When hafnium zirconium oxide (HfZrO4) (No. 115) is calculated with GGA-PBE, the unit cell volume is 68.92 Å³, the number of atoms in the cell is 6 and the volume per atom is 11.49 Å³.
We ran MACE-MPA-0 (machine-learned potential) on RuCoNiGe6 (C2/m) and found that its unit cell volume is 579.0 Å³, its number of formula units Z is 4 and its volume per atom is 16.08 Å³.
We ran GGA-PBEsol on rhombohedral Sn4S6TeSe (No. 160) and found that its unit cell volume (hexagonal axes, 36 atoms) is 890.6 Å³.
When trigonal Co-Ni-Cu-Al compound CoNiCuAl2 (No. 156) is calculated with LAK, the unit cell volume (5 atoms) is 67.20 Å³ and the volume per atom is 13.44 Å³.